DFT results

Crystal; Symmetry; System; Functional; Electron work function [eV]
Zr2PdGa; P4/mmm; (110) surface, 8.5 Å film; v2-sregTM; 3.87
Cu2HfIn intermetallic; No. 225; (100) surface plane, terminated by 2 Cu, with HfIn beneath; DFT-r2SCAN; 4.50